DFT results

* F-43m AlAs(110) on F-43m ZnSe(110): HSE06 (remark: this method missed its lab check) Ec(AlAs) - Ec(ZnSe) 0.28 eV
* F-43m AlSb(110) on F-43m InP(110): r2SCAN+rVV10 with dielectric-dependent hybrid r2SCAN band edges (remark: this method missed its lab check) Ec(AlSb) - Ec(InP) 0.89 eV